DFT results

At the DFT (PBEsol) level, AgInTe2 in R3m shows a cell volume (hexagonal axes) of 399.0 Å³ and a number of atoms in the cell of 12.

According to r2SCAN meta-GGA, Ga7Sb5As2 in R3m has a cell volume (hexagonal axes) of 1138 Å³, a number of formula units Z of 3 and a volume per atom of 27.09 Å³.

According to r²SCANh, Li16Ta15PO48 in Cm has a cell volume of 1630 Å³ and a number of atoms in the cell of 160.

At the PET-OMat-S (machine-learned potential) level, RuMo in P-6m2 shows a cell volume of 29.47 Å³, a number of atoms in the cell of 2 and a volume per atom of 14.73 Å³.

At the r2SCAN meta-GGA level, Cu2In3GaTe8 in F222 shows a cell volume of 1808 Å³, a number of formula units Z of 4 and a volume per atom of 32.28 Å³.

According to MACE-MPA-0 (machine-learned potential), CaIn2Si2 in P4mm has a cell volume of 141.9 Å³ and a number of formula units Z of 1.

At the r2SCAN meta-GGA level, Ti3Co2Ga3 in P-62m shows a cell volume (8 atoms) of 113.7 Å³.

According to DFT (PBEsol), Cu3SiH in Pm-3m has a cell volume of 50.05 Å³ and a number of atoms in the cell of 5.